First-principles data

We ran PBEsol+DMFT on D019 Ti3Sn (P63/mmc) and found that its linear specific heat coefficient γ is 15.032 mJ/(mol K²).
We ran r2SCAN on monoclinic In3CuCa2 (Cm, No. 8) and found that its energy above the convex hull is 39 meV/atom, its E_coh is 3.00 eV atom⁻¹, its total DOS at the Fermi energy is 0.42 per eV per atom, its bare Sommerfeld coefficient is 5.88 mJ/(mol K²) and its crystallographic density Dx is 5.47 g/cm³.
When trigonal AsTeCl (P3m1, No. 156) is calculated with r²SCAN+rVV10, the S_vib at 50 K is 18.3 J/(mol K), the S_vib at 100 K is 49.8 J/(mol K), the S_vib at 200 K is 94.2 J/(mol K), the S_vib at 298 K is 122.4 J/(mol K), the S_vib at 600 K is 174.0 J/(mol K) and the S_vib at 1000 K is 211.8 J/(mol K).
We ran r2SCAN on KRhHfS3 (P21/m) and found that its energy above the convex hull is 54 meV/atom, its E_coh is 4.97 eV atom⁻¹, its total DOS at the Fermi energy is 0.29 per eV per atom, its bare Sommerfeld coefficient is 4.08 mJ/(mol K²), its crystallographic density Dx is 5.15 g/cm³ and its SOC-corrected formation energy is -1.377 eV atom⁻¹.